YAu2Al (space group P63/mmc) / r²SCAN / elastic constant (C11) 186 GPa / elastic constant (C12) 93.4 GPa / elastic constant (C13) 77.2 GPa / elastic constant (C33) 156 GPa / elastic constant (C44) 50.7 GPa
Fe5Si3 on Si(001) / r2SCAN with HSE06 band edges / electron barrier 0.548 eV / hole barrier 0.571 eV
In2Se2S (space group I41md, No. 109), selenium-on-indium antisite (Se_In), defect formation energy minimized over growth conditions / r2SCAN+rVV10 with HSE06 band edges (remark: further charges may be stable) / formation energy with Fermi level in mid gap 1.34 eV
KTlAu4Nb2S8 (space group Pm) / r²SCAN (remark: doubtful) / mean electron effective mass 0.91 m_e
MgMnCl4 (space group R-3m) / HSE / computed band gap 4.6 eV
Sr2Sc2(B2O5)(BO3)2(01-1) surface (space group P-1, No. 2), Sr-terminated, with O beneath, from the bulk band edges / r²SCAN / surface electron affinity 0.5 eV
AgZn2InTe4 (silver zinc indium telluride) (space group I-4, No. 82) / r2SCAN+rVV10 / volume 31 Å³/atom
intermetallic La4Co3Cu (space group Pmm2, No. 25) / r²SCAN / electrons per atom (filled shells, La 5d) 2.4 / band centre from the Fermi level (filled shells, La 5d) -1.94 eV / electrons per atom (filled shells, La 4f) 0.2 / band centre from the Fermi level (filled shells, La 4f) -1.53 eV / electrons per atom (filled shells, Co 3d) 7.9 / band centre from the Fermi level (filled shells, Co 3d) -1.86 eV
intermetallic CoCu7 (space group P-6m2, No. 187) / EAM (force field) / elastic constant C44 34.09 GPa / Poisson's ratio (Hill average) 0.343 / longitudinal speed of sound in a polycrystal 4.817 km/s / transverse speed of sound in a polycrystal 2.356 km/s / elastic Debye temperature 345.3 K
LiIrS2 (space group P3m1) / r²SCAN / volume 17 Å³/atom
Zr3ZnIn (space group P21/m) / r²SCAN / plasma frequency 2.20 eV / rms Fermi velocity 2.70 ×10⁵ m/s / resistivity times mean free path 30.0 ×10⁻¹⁶ Ω m² / lowest plasma frequency 1.74 eV / highest plasma frequency 2.52 eV / resistivity times mean free path along best axis 23.0 ×10⁻¹⁶ Ω m²
Mn2CoGe (manganese cobalt germanide) (space group Imm2, No. 44), (001) slab, MnGe-terminated, with MnCo beneath / r²SCAN / work function 4.0 eV
ScH2Br3 (space group P63/mmc, No. 194) / HSE / computed band gap 3.0 eV
La4As3Se (space group P2/c, No. 13) / r2SCAN+rVV10 / mean Bader basin volume (La) 23.1 Å³ / mean Bader basin volume (As) 35.4 Å³ / mean Bader basin volume (Se) 34.1 Å³
Kr (space group P63/mmc) / LDA (remark: doubtful: it includes the strain energy of another functional's geometry) / energy relative to the fcc structure 4.09 meV/atom
CrHfTiO6 (chromium hafnium titanium oxide) (space group P42nm, No. 102) / r2SCAN+U / other spins edge below the valence band top 0.20 eV / other spins edge above the conduction band bottom 1.71 eV
Rb3Hg2Br7 (rubidium mercury bromide) (space group Cmmm, No. 65) / r2SCAN+rVV10 / energy above hull 55 meV/atom / cohesive energy 2.44 eV/atom / density 4.89 g/cm³ / formation energy with spin-orbit coupling -1.237 eV/atom
BiS2 (bismuth sulfide) (space group C2/m, No. 12), antimony-for-bismuth substitution (Sb_Bi) (site 1 of 2), on 1 of 12 sublattice sites / PET-OMAD-S+D3(BJ) (machine-learned potential) / substitution energy 0.4 eV
sinoite (Si2N2O), fluorine–boron defect pair (F_O–B_Si) / PBE0 (remark: B_Si–F_O(-2) is lower with its parts further apart; the host may rearrange around B_Si–F_O(-2)) / transition level above valence band (0/-2) 6.41 eV
LaPd4B (lanthanum palladium boride) (space group P6/mmm, No. 191), (10-10) slab / r²SCAN / surface energy 1.5 J/m2
Ca3Al2O6 (calcium aluminum oxide) (space group P21, No. 4) / r²SCAN / formation energy -3.2 eV/atom; vs experimental value: Ca3Al2O6 (Pa-3): formation enthalpy = -3561 kJ/mol (298 K)
benzene I (C6H6) / r2SCAN+rVV10 / shear modulus 4.6 GPa / Young's modulus 12.0 GPa / Poisson ratio 0.29 / density 1.17 g/cm³ / hydrostatic bulk modulus 9.7 GPa / universal anisotropy index 2.0
La6Al2GeS14 (space group P3, No. 143), holes / HSE06 + SOC / highest power factor over relaxation time (300 K) 4.8 ×10¹⁰ W/(m K² s) / highest power factor over relaxation time (600 K) 12 ×10¹⁰ W/(m K² s) / highest power factor over relaxation time (900 K) 16 ×10¹⁰ W/(m K² s)
BaNiO2 (barium nickel oxide) (space group Cmcm, No. 63), (100) in-plane biaxial strain of +2.4% / r²SCAN (remark: doubtful) / mean electron effective mass 1.53 m_e
intermetallic SrCaMg2Ni (space group P4/mmm, No. 123) / r²SCAN / interband ε2 (3 eV) 8.1 / interband ε2 (5 eV) 2.9
Cu2Au2Zn (space group C2/m) / r²SCAN / elastic constant (C44) 39.2 GPa / elastic constant (C55) 33.0 GPa / elastic constant (C66) 53.6 GPa / elastic constant (C15) 22.0 GPa / elastic constant (C25) -3.7 GPa / elastic constant (C35) -10.8 GPa
Ag(111)/KMgF3(110) / r2SCAN+rVV10 with HSE06 band edges / electron barrier 3.48 eV
Hg3Zn2STe4 (space group R3m) / GGA-PBEsol / formation energy -0.2 eV/atom
Co2GeO4 (space group R-3m, No. 166) / r2SCAN+U / rms displacement at 298 K (Co, c) 0.069 Å / rms displacement at 298 K (Co, perpendicular to c) 0.067 Å / rms displacement at 298 K (Ge, c) 0.058 Å / rms displacement at 298 K (Ge, perpendicular to c) 0.058 Å / rms displacement at 298 K (O, c) 0.072 Å / rms displacement at 298 K (O, perpendicular to c) 0.072 Å
intermetallic Zn2InGa2 (space group P4/mbm, No. 127) / r²SCAN / permittivity at 633 nm (ε1) -49 / permittivity at 633 nm (ε2) 13
ZrVCu (space group Amm2) / r²SCAN / nearest neighbours (V–V) 2.48 Å / nearest neighbours (Cu–Cu) 2.51 Å / nearest neighbours (V–Cu) 2.52 Å / nearest neighbours (Zr–Cu) 2.92 Å / nearest neighbours (Zr–V) 2.95 Å
SrCaAg2P2 (strontium calcium silver phosphide) (space group P-3m1, No. 164) / HSEsol / hole mass (harmonic mean over directions) 0.123 m_e